First-principles data

With DFT-r2SCAN, we obtain for Hf2ZrCo intermetallic (Pnma) a principal component of the electric field gradient at the hafnium site of 16.6 ×10²¹ V/m², a quadrupole asymmetry parameter for hafnium of 0.51, a magnitude of the Hf quadrupole coupling constant of 1351 MHz, a highest Hf NQR frequency of 282 MHz, a principal component of the electric field gradient at the zirconium site of -4.79 ×10²¹ V/m² and a quadrupole asymmetry parameter for zirconium of 0.82.